First-principles data

r2SCAN predicts that RaI2Br2 (space group P1) has a computed bandgap energy of 2.0 eV.